According to r2SCAN, monoclinic CaOSe2V [#12] has a vibrational contribution to the free energy at 50 K of 39 meV atom⁻¹, a vibrational contribution to the free energy at 100 K of 36 meV atom⁻¹, a vibrational contribution to the free energy at 200 K of 19 meV atom⁻¹, a vibrational contribution to the free energy at 298 K of -7 meV atom⁻¹, a vibrational contribution to the free energy at 600 K of -130 meV atom⁻¹ and a vibrational contribution to the free energy at 1000 K of -351 meV atom⁻¹.
According to r2SCAN+U, monoclinic O19Sr8V6 [#5] has a vibrational contribution to the free energy at 50 K of 58 meV atom⁻¹, a vibrational contribution to the free energy at 100 K of 57 meV atom⁻¹, a vibrational contribution to the free energy at 200 K of 46 meV atom⁻¹, a vibrational contribution to the free energy at 298 K of 28 meV atom⁻¹, a vibrational contribution to the free energy at 600 K of -67 meV atom⁻¹ and a vibrational contribution to the free energy at 1000 K of -249 meV atom⁻¹.
According to r2SCAN, sanguite (potassium trichlorocuprate(II)) has a vibrational contribution to the free energy at 50 K of 26 meV atom⁻¹, a vibrational contribution to the free energy at 100 K of 21 meV atom⁻¹, a vibrational contribution to the free energy at 200 K of -2 meV atom⁻¹, a vibrational contribution to the free energy at 298 K of -37 meV atom⁻¹, a vibrational contribution to the free energy at 600 K of -186 meV atom⁻¹ and a vibrational contribution to the free energy at 1000 K of -443 meV atom⁻¹.
According to r2SCAN, BeO [P42/mnm] has a vibrational contribution to the free energy at 50 K of 116 meV atom⁻¹, a vibrational contribution to the free energy at 100 K of 116 meV atom⁻¹, a vibrational contribution to the free energy at 200 K of 114 meV atom⁻¹, a vibrational contribution to the free energy at 298 K of 109 meV atom⁻¹, a vibrational contribution to the free energy at 600 K of 67 meV atom⁻¹ and a vibrational contribution to the free energy at 1000 K of -37 meV atom⁻¹.
According to r2SCAN, Sr6CaZr(BO3)6 [R-3] has a vibrational contribution to the free energy at 50 K of 86 meV atom⁻¹, a vibrational contribution to the free energy at 100 K of 85 meV atom⁻¹, a vibrational contribution to the free energy at 200 K of 75 meV atom⁻¹, a vibrational contribution to the free energy at 298 K of 58 meV atom⁻¹, a vibrational contribution to the free energy at 600 K of -26 meV atom⁻¹ and a vibrational contribution to the free energy at 1000 K of -189 meV atom⁻¹.
At the r2SCAN+rVV10 level, 1T-ZrSe2 [P-3m1] shows a vibrational contribution to the free energy at 50 K of 27 meV atom⁻¹, a vibrational contribution to the free energy at 100 K of 22 meV atom⁻¹, a vibrational contribution to the free energy at 200 K of 1 meV atom⁻¹, a vibrational contribution to the free energy at 298 K of -31 meV atom⁻¹, a vibrational contribution to the free energy at 600 K of -174 meV atom⁻¹ and a vibrational contribution to the free energy at 1000 K of -423 meV atom⁻¹.
According to r2SCAN+U+rVV10, trigonal cobalt bromide [#164] has a vibrational contribution to the free energy at 50 K of 23 meV atom⁻¹, a vibrational contribution to the free energy at 100 K of 18 meV atom⁻¹, a vibrational contribution to the free energy at 200 K of -6 meV atom⁻¹, a vibrational contribution to the free energy at 298 K of -41 meV atom⁻¹, a vibrational contribution to the free energy at 600 K of -194 meV atom⁻¹ and a vibrational contribution to the free energy at 1000 K of -456 meV atom⁻¹.
According to r2SCAN, monoclinic zinc succinate [#15] has a vibrational contribution to the free energy at 50 K of 179 meV atom⁻¹, a vibrational contribution to the free energy at 100 K of 177 meV atom⁻¹, a vibrational contribution to the free energy at 200 K of 170 meV atom⁻¹, a vibrational contribution to the free energy at 298 K of 158 meV atom⁻¹, a vibrational contribution to the free energy at 600 K of 101 meV atom⁻¹ and a vibrational contribution to the free energy at 1000 K of -15 meV atom⁻¹.
According to r2SCAN, β-MgMoO4 [C2/m] has a vibrational contribution to the free energy at 50 K of 74 meV atom⁻¹, a vibrational contribution to the free energy at 100 K of 72 meV atom⁻¹, a vibrational contribution to the free energy at 200 K of 63 meV atom⁻¹, a vibrational contribution to the free energy at 298 K of 46 meV atom⁻¹, a vibrational contribution to the free energy at 600 K of -39 meV atom⁻¹ and a vibrational contribution to the free energy at 1000 K of -207 meV atom⁻¹.
According to r2SCAN+U, Ni2FeRhO6 [R3] has a vibrational contribution to the free energy at 50 K of 67 meV atom⁻¹, a vibrational contribution to the free energy at 100 K of 66 meV atom⁻¹, a vibrational contribution to the free energy at 200 K of 60 meV atom⁻¹, a vibrational contribution to the free energy at 298 K of 46 meV atom⁻¹, a vibrational contribution to the free energy at 600 K of -33 meV atom⁻¹ and a vibrational contribution to the free energy at 1000 K of -193 meV atom⁻¹.
According to r2SCAN+rVV10, CuSc5Te8 [F-43m] has a vibrational contribution to the free energy at 50 K of 24 meV atom⁻¹, a vibrational contribution to the free energy at 100 K of 17 meV atom⁻¹, a vibrational contribution to the free energy at 200 K of -8 meV atom⁻¹, a vibrational contribution to the free energy at 298 K of -44 meV atom⁻¹, a vibrational contribution to the free energy at 600 K of -200 meV atom⁻¹ and a vibrational contribution to the free energy at 1000 K of -467 meV atom⁻¹.
According to r2SCAN, hR24-tungsten triboride has a vibrational contribution to the free energy at 50 K of 103 meV atom⁻¹, a vibrational contribution to the free energy at 100 K of 103 meV atom⁻¹, a vibrational contribution to the free energy at 200 K of 98 meV atom⁻¹, a vibrational contribution to the free energy at 298 K of 88 meV atom⁻¹, a vibrational contribution to the free energy at 600 K of 31 meV atom⁻¹ and a vibrational contribution to the free energy at 1000 K of -95 meV atom⁻¹.